Simulation summary

* B<sub>2</sub>S<sub>3</sub> (space group #36): HSE06+D3 volume of the unit cell 580.8 Å³, number of formula units Z 8, volume per atom 14.52 Å³
* NaPd<sub>2</sub>AuSi<sub>2</sub> (sodium palladium gold silicide) (space group #74): DFT (r2SCAN) unit cell volume 409.9 Å³, number of atoms in the cell 24
* POBr3 (space group Pnma): r²SCAN+D4 cell volume V (Z = 4) 561.6 Å³, volume per atom 28.08 Å³
* Tl6WO12 (space group R-3): revPBE0 cell volume (hexagonal axes) 778.1 Å³, number of formula units Z 3
* Rh-Pd-Au compound RhPd<sub>3</sub>Au<sub>5</sub> (space group #44): DFT (PBEsol) unit cell volume 283.3 Å³, number of formula units Z 2, volume per atom 15.74 Å³
* Mg<sub>3</sub>RuPd<sub>2</sub>Ge<sub>3</sub> (magnesium ruthenium palladium germanide) (space group #189): DFT (PBEsol) volume of the unit cell 142.9 Å³, number of formula units Z 1, volume per atom 15.88 Å³
* Ba2CaPbTe4 (space group P2/m): r²SCAN+rVV10 conventional cell volume 303.9 Å³, number of atoms in the cell 8
* Ca<sub>2</sub>SbI (space group #166): r²SCAN+rVV10 cell volume V (hexagonal axes, Z = 3) 409.8 Å³, volume per atom 34.15 Å³
* RuCoSi<sub>4</sub> (ruthenium cobalt silicide) (space group #166): PET-OMat-S (machine-learned potential) volume of the unit cell (hexagonal axes, Z = 6) 506.2 Å³
* Sc3GaO (space group Pm-3m): r²SCAN+rVV10 unit cell volume (5 atoms) 80.90 Å³
* Tm<sub>3</sub>Fe<sub>2</sub>Ge<sub>3</sub> (thulium iron germanide) (space group #63): DFT (r2SCAN) unit cell volume (Z = 4) 602.9 Å³, volume per atom 18.84 Å³
* Al<sub>4</sub>SnSiTe<sub>2</sub> (space group #82): PET-OMAD-S+D3(BJ) (machine-learned potential) conventional cell volume 433.2 Å³, number of formula units Z 2